{"formula": "La6C2NSe3", "sg": "C2/m", "xc": "r2SCAN", "electronic density of states at the Fermi level N(E_F) [per eV per atom]": 0.23}
{"formula": "Ta7P4", "sg": "C2/m", "xc": "r2SCAN", "electronic density of states at the Fermi level N(E_F) [per eV per atom]": 0.48}
{"formula": "Be3Ni4Si", "sg": "R-3m", "xc": "r2SCAN", "electronic density of states at the Fermi level N(E_F) [per eV per atom]": 0.52}
{"formula": "Y2GeSi", "sg": "Pmc21", "xc": "r2SCAN", "electronic density of states at the Fermi level N(E_F) [per eV per atom]": 0.43}
{"formula": "In2La5Sb", "sg": "I4/mcm", "xc": "r2SCAN", "electronic density of states at the Fermi level N(E_F) [per eV per atom]": 0.96}
{"formula": "Fe3V13", "sg": "Amm2", "xc": "r2SCAN", "electronic density of states at the Fermi level N(E_F) [per eV per atom]": 0.93}
{"formula": "Cu3Se2S", "sg": "Cc", "xc": "r2SCAN", "electronic density of states at the Fermi level N(E_F) [per eV per atom]": 0.81}
{"formula": "PtRhNi", "sg": "I4mm", "xc": "r2SCAN", "electronic density of states at the Fermi level N(E_F) [per eV per atom]": 0.96}
{"formula": "Cu2Pt2Ni5", "sg": "C2/m", "xc": "r2SCAN", "electronic density of states at the Fermi level N(E_F) [per eV per atom]": 0.94}
{"formula": "PdCuAg", "sg": "C2/m", "xc": "r2SCAN", "electronic density of states at the Fermi level N(E_F) [per eV per atom]": 0.29}
{"formula": "ditantalum silicide", "sg": "I4/mcm", "xc": "r2SCAN", "electronic density of states at the Fermi level N(E_F) [per eV per atom]": 0.47}
{"formula": "WNiP8", "sg": "P-31c", "xc": "r2SCAN", "electronic density of states at the Fermi level N(E_F) [per eV per atom]": 0.17}
{"formula": "In2Cu3Ni3", "sg": "Pmmm", "xc": "r2SCAN", "electronic density of states at the Fermi level N(E_F) [per eV per atom]": 0.34}
{"formula": "PtSbTe4", "sg": "P2/m", "xc": "r2SCAN+rVV10", "electronic density of states at the Fermi level N(E_F) [per eV per atom]": 0.38}
{"formula": "AlCa4Ge3", "sg": "Pmm2", "xc": "r2SCAN", "electronic density of states at the Fermi level N(E_F) [per eV per atom]": 0.23}
{"formula": "AuGd", "sg": "Cmcm", "xc": "r2SCAN", "electronic density of states at the Fermi level N(E_F) [per eV per atom]": 0.62}
{"formula": "Cu2NbTiGe4", "sg": "P4mm", "xc": "r2SCAN", "electronic density of states at the Fermi level N(E_F) [per eV per atom]": 0.20}
{"formula": "Bi2Nb", "sg": "I4/mcm", "xc": "r2SCAN+rVV10", "electronic density of states at the Fermi level N(E_F) [per eV per atom]": 0.68}
{"formula": "ZnPtCa", "sg": "P-62m", "xc": "r2SCAN", "electronic density of states at the Fermi level N(E_F) [per eV per atom]": 0.28}
{"formula": "ZnRh2Ti", "sg": "P4/mmm", "xc": "r2SCAN", "electronic density of states at the Fermi level N(E_F) [per eV per atom]": 0.25}
{"formula": "K2USe3", "sg": "C2/m", "xc": "r2SCAN+rVV10", "electronic density of states at the Fermi level N(E_F) [per eV per atom]": 0.16}
{"formula": "Ru2CsO8", "sg": "R-3m", "xc": "r2SCAN", "electronic density of states at the Fermi level N(E_F) [per eV per atom]": 0.64}
{"formula": "Cu3Pd2Y", "sg": "P6/mmm", "xc": "r2SCAN", "electronic density of states at the Fermi level N(E_F) [per eV per atom]": 0.31}
{"formula": "Sn4Ag3PdBa2", "sg": "P-4m2", "xc": "r2SCAN", "electronic density of states at the Fermi level N(E_F) [per eV per atom]": 0.50}
{"formula": "Al5CuNiSr", "sg": "Imm2", "xc": "r2SCAN", "electronic density of states at the Fermi level N(E_F) [per eV per atom]": 0.26}
{"formula": "SnRh5As", "sg": "P4/mmm", "xc": "r2SCAN", "electronic density of states at the Fermi level N(E_F) [per eV per atom]": 0.89}
{"formula": "GaCoAsO", "sg": "P4/nmm", "xc": "r2SCAN", "electronic density of states at the Fermi level N(E_F) [per eV per atom]": 0.32}
{"formula": "Ca2Sr7Ba3", "sg": "P2/m", "xc": "r2SCAN", "electronic density of states at the Fermi level N(E_F) [per eV per atom]": 0.83}
{"formula": "GaIr4Sc3", "sg": "R-3m", "xc": "r2SCAN", "electronic density of states at the Fermi level N(E_F) [per eV per atom]": 0.020}
{"formula": "MnCuAu5", "sg": "P4/mmm", "xc": "r2SCAN", "electronic density of states at the Fermi level N(E_F) [per eV per atom]": 0.23}
{"formula": "SnAuGd", "sg": "P63mc", "xc": "r2SCAN", "electronic density of states at the Fermi level N(E_F) [per eV per atom]": 0.12}
{"formula": "SnAu2BaGe", "sg": "P4/nmm", "xc": "r2SCAN", "electronic density of states at the Fermi level N(E_F) [per eV per atom]": 0.45}